DFT results

DFT (r2SCAN) gives CaCuAu4Zn2 (R-3m) an ε″ (interband, 0.5 eV) of 45, an ε″ (interband, 0.75 eV) of 69, an ε″ (interband, 1 eV) of 44, an ε″ (interband, 1.25 eV) of 28, an ε″ (interband, 1.5 eV) of 22 and an ε″ (interband, 2 eV) of 12.
r²SCAN+rVV10 predicts that monoclinic Y$_{4}$SbPSe$_{2}$ (P2/m) has an ε″ (interband, 0.5 eV) of 11, an ε″ (interband, 0.75 eV) of 4.4, an ε″ (interband, 1 eV) of 8.2, an ε″ (interband, 1.25 eV) of 4.0, an ε″ (interband, 1.5 eV) of 2.7 and an ε″ (interband, 2 eV) of 3.7.
DFT (r2SCAN) predicts that tetragonal Hf$_{2}$GaSb$_{3}$ (P$\bar{4}$m2) has an ε″ (interband, 0.5 eV) of 26, an ε″ (interband, 0.75 eV) of 23, an ε″ (interband, 1 eV) of 23, an ε″ (interband, 1.25 eV) of 19, an ε″ (interband, 1.5 eV) of 13 and an ε″ (interband, 2 eV) of 15.
DFT (r2SCAN) gives V4WFe (P4/mmm) an ε″ (interband, 0.5 eV) of 102, an ε″ (interband, 0.75 eV) of 56, an ε″ (interband, 1 eV) of 52, an ε″ (interband, 1.25 eV) of 43, an ε″ (interband, 1.5 eV) of 35 and an ε″ (interband, 2 eV) of 27.
DFT (r2SCAN) gives CaPdAg (Imma) an ε″ (interband, 0.5 eV) of 24, an ε″ (interband, 0.75 eV) of 50, an ε″ (interband, 1 eV) of 51, an ε″ (interband, 1.25 eV) of 24, an ε″ (interband, 1.5 eV) of 17 and an ε″ (interband, 2 eV) of 12.
DFT (r2SCAN) predicts that tetragonal Pd$_{7}$Ge$_{2}$Sb (I4/mmm) has an ε″ (interband, 3 eV) of 11 and an ε″ (interband, 5 eV) of 6.8.
DFT (r2SCAN) gives Ba2AuGe (P21/m) an ε″ (interband, 3 eV) of 6.0 and an ε″ (interband, 5 eV) of 7.2.
DFT (r2SCAN) predicts that tetragonal HfNbSi$_{2}$P$_{2}$ (P4mm) has an ε″ (interband, 3 eV) of 25 and an ε″ (interband, 5 eV) of 16.
DFT (r2SCAN) predicts that orthorhombic Mg$_{5}$Zn (Amm2) has an ε″ (interband, 0.5 eV) of 102, an ε″ (interband, 0.75 eV) of 114, an ε″ (interband, 1 eV) of 111, an ε″ (interband, 1.25 eV) of 60, an ε″ (interband, 1.5 eV) of 34 and an ε″ (interband, 2 eV) of 11.
DFT (r2SCAN) gives tetragonal NiAl$_{3}$ (P4$_{2}$/n) an ε″ (interband, 0.5 eV) of 159, an ε″ (interband, 0.75 eV) of 99, an ε″ (interband, 1 eV) of 69, an ε″ (interband, 1.25 eV) of 42, an ε″ (interband, 1.5 eV) of 34 and an ε″ (interband, 2 eV) of 26.
r²SCAN+rVV10 gives monoclinic Ba$_{2}$PtGaN (P2$_{1}$/m) an ε″ (interband, 0.5 eV) of 14, an ε″ (interband, 0.75 eV) of 9.2, an ε″ (interband, 1 eV) of 7.8, an ε″ (interband, 1.25 eV) of 6.6, an ε″ (interband, 1.5 eV) of 5.2 and an ε″ (interband, 2 eV) of 5.3.
DFT (r2SCAN) predicts that tetragonal Nb$_{2}$Pd$_{9}$Sb (P4/mmm) has an ε″ (interband, 3 eV) of 24 and an ε″ (interband, 5 eV) of 7.6.
DFT (r2SCAN) gives orthorhombic PtCu$_{3}$Au$_{2}$ (Cmmm) an ε″ (interband, 0.5 eV) of 33, an ε″ (interband, 0.75 eV) of 25, an ε″ (interband, 1 eV) of 28, an ε″ (interband, 1.25 eV) of 25, an ε″ (interband, 1.5 eV) of 22 and an ε″ (interband, 2 eV) of 15.
DFT (r2SCAN) predicts that VCrRuSi (F-43m) has an ε″ (interband, 0.5 eV) of 17, an ε″ (interband, 0.75 eV) of 20, an ε″ (interband, 1 eV) of 22, an ε″ (interband, 1.25 eV) of 17, an ε″ (interband, 1.5 eV) of 18 and an ε″ (interband, 2 eV) of 20.
DFT (r2SCAN) gives orthorhombic YZn$_{2}$ (Imma) an ε″ (interband, 0.5 eV) of 61, an ε″ (interband, 0.75 eV) of 58, an ε″ (interband, 1 eV) of 38, an ε″ (interband, 1.25 eV) of 23, an ε″ (interband, 1.5 eV) of 20 and an ε″ (interband, 2 eV) of 12.
DFT (r2SCAN) predicts that tetragonal Pd$_{12}$Bi$_{3}$Sb (P4/mmm) has an ε″ (interband, 3 eV) of 11 and an ε″ (interband, 5 eV) of 7.4.
DFT (r2SCAN) gives orthorhombic VMo$_{4}$Rh$_{5}$ (Pmmm) an ε″ (interband, 0.5 eV) of 39, an ε″ (interband, 0.75 eV) of 29, an ε″ (interband, 1 eV) of 39, an ε″ (interband, 1.25 eV) of 48, an ε″ (interband, 1.5 eV) of 51 and an ε″ (interband, 2 eV) of 42.
DFT (r2SCAN) gives rhombohedral MgPd$_{2}$In$_{4}$ (R$\bar{3}$m) an ε″ (interband, 3 eV) of 7.2 and an ε″ (interband, 5 eV) of 4.3.
DFT (r2SCAN) predicts that tetragonal Sc$_{5}$RuIn$_{4}$ (P4/mmm) has an ε″ (interband, 3 eV) of 14 and an ε″ (interband, 5 eV) of 11.
DFT (r2SCAN) predicts that orthorhombic Y$_{2}$InB$_{2}$ (Cmmm) has an ε″ (interband, 3 eV) of 11 and an ε″ (interband, 5 eV) of 6.6.
DFT (r2SCAN) predicts that YScCo2Ge2 (P-3m1) has an ε″ (interband, 3 eV) of 10 and an ε″ (interband, 5 eV) of 9.6.
DFT (r2SCAN) gives orthorhombic AuTa$_{2}$S$_{4}$ (Imm2) an ε″ (interband, 3 eV) of 6.1 and an ε″ (interband, 5 eV) of 9.0.
DFT (r2SCAN) gives cubic CuBeCr$_{4}$S$_{8}$ (F$\bar{4}$3m) an ε″ (interband, 0.5 eV) of 12, an ε″ (interband, 0.75 eV) of 3.6, an ε″ (interband, 1 eV) of 1.8, an ε″ (interband, 1.25 eV) of 2.5, an ε″ (interband, 1.5 eV) of 2.3 and an ε″ (interband, 2 eV) of 5.0.
r²SCAN+rVV10 predicts that ZrAt2Br (Cmcm) has an ε″ (interband, 0.5 eV) of 1.8, an ε″ (interband, 0.75 eV) of 1.2, an ε″ (interband, 1 eV) of 0.52, an ε″ (interband, 1.25 eV) of 0.31, an ε″ (interband, 1.5 eV) of 0.21 and an ε″ (interband, 2 eV) of 0.41.
DFT (r2SCAN) predicts that SrPdP (I41md) has an ε″ (interband, 0.5 eV) of 28, an ε″ (interband, 0.75 eV) of 7.5, an ε″ (interband, 1 eV) of 7.8, an ε″ (interband, 1.25 eV) of 9.1, an ε″ (interband, 1.5 eV) of 8.1 and an ε″ (interband, 2 eV) of 15.
DFT (r2SCAN) gives tetragonal Sr$_{2}$AgIn$_{3}$Al$_{4}$ (P$\bar{4}$m2) an ε″ (interband, 0.5 eV) of 28, an ε″ (interband, 0.75 eV) of 31, an ε″ (interband, 1 eV) of 18, an ε″ (interband, 1.25 eV) of 24, an ε″ (interband, 1.5 eV) of 24 and an ε″ (interband, 2 eV) of 28.
DFT (r2SCAN) gives hexagonal CaPd$_{3}$PtB (P6/mmm) an ε″ (interband, 0.5 eV) of 48, an ε″ (interband, 0.75 eV) of 38, an ε″ (interband, 1 eV) of 30, an ε″ (interband, 1.25 eV) of 24, an ε″ (interband, 1.5 eV) of 24 and an ε″ (interband, 2 eV) of 18.
DFT (r2SCAN) predicts that Eu2SiN3 (Cmce) has an ε″ (interband, 3 eV) of 2.2 and an ε″ (interband, 5 eV) of 4.4.
DFT (r2SCAN) gives orthorhombic MgSi (Cmcm) an ε″ (interband, 0.5 eV) of 22, an ε″ (interband, 0.75 eV) of 19, an ε″ (interband, 1 eV) of 13, an ε″ (interband, 1.25 eV) of 11, an ε″ (interband, 1.5 eV) of 11 and an ε″ (interband, 2 eV) of 9.9.
DFT (r2SCAN) predicts that orthorhombic YBi$_{2}$TaO$_{8}$ (Cmmm) has an ε″ (interband, 3 eV) of 2.5 and an ε″ (interband, 5 eV) of 1.9.
DFT (r2SCAN) gives L21 Cu$_{2}$HfAl an ε″ (interband, 0.5 eV) of 1.2, an ε″ (interband, 0.75 eV) of 4.6, an ε″ (interband, 1 eV) of 7.3, an ε″ (interband, 1.25 eV) of 13, an ε″ (interband, 1.5 eV) of 20 and an ε″ (interband, 2 eV) of 18.
r²SCAN+rVV10 predicts that rhombohedral RaHfAs$_{2}$ (R$\bar{3}$m) has an ε″ (interband, 0.5 eV) of 4.1, an ε″ (interband, 0.75 eV) of 7.1, an ε″ (interband, 1 eV) of 11, an ε″ (interband, 1.25 eV) of 16, an ε″ (interband, 1.5 eV) of 16 and an ε″ (interband, 2 eV) of 12.